{"formula": "stannite copper cadmium tin sulphide", "sg": "I-42m", "xc": "r²SCAN+rVV10", "magnetic moment [μB per formula unit]": 0.00}
{"formula": "PtNi2Cu", "sg": "P-6m2", "xc": "DFT-LDA", "remark": "another spin order may be lower", "total spin moment [μB/formula unit]": 1.31}
{"formula": "L12 Co3Pt", "xc": "DFT (r2SCAN)", "net magnetic moment [μB/formula unit]": 6.38}
{"formula": "cobalt(II) metaphosphate", "sg": "P-31m", "xc": "hybrid DFT (HSE06)", "remark": "not the ground state", "total magnetic moment [μB per formula unit]": 3.00}
{"formula": "LiCdBO3", "sg": "P-1", "xc": "DFT (r2SCAN)", "total spin moment [μB per formula unit]": 0.00}
{"formula": "GeInPd5", "sg": "I4mm", "xc": "DFT (r2SCAN)", "total spin moment [μB/formula unit]": 0.00}
{"formula": "In5Pd2Sc4", "sg": "Pbam", "xc": "DFT (r2SCAN)", "net moment [μB/formula unit]": 0.00}
{"formula": "Cu2HfN2", "sg": "P-3m1", "xc": "hybrid DFT (HSE06)", "total magnetic moment [μB per formula unit]": 0.00}
{"formula": "Nd3Te4", "sg": "I-43d", "xc": "r²SCAN+D3", "remark": "4f moments left out", "magnetic moment per formula unit [μB]": 0.00}
{"formula": "Ag2HgSiTe4", "sg": "I-42m", "xc": "r²SCAN+rVV10", "total magnetic moment [μB per formula unit]": 0.00}
{"formula": "Ni3O5Zr", "sg": "P3", "xc": "r²SCAN+U", "magnetic moment [μB/formula unit]": 0.00}
{"formula": "iridium trisilicide", "sg": "P6_3mc", "xc": "revPBE", "net moment [μB/formula unit]": 0.00}